We ran r2SCAN on monoclinic Hf4NS5 in C2/m and found that its bandwidth of hyperbolic dispersion is 0.78 eV and its average interband ε₂ between 800 and 2500 nm is 3.0. We ran r2SCAN on dhcp Co in P63/mmc and found that its electron occupation of the 3d subshell per cobalt atom is 7.8 and its occupied Co 3d band centre relative to EF is -2.82 eV.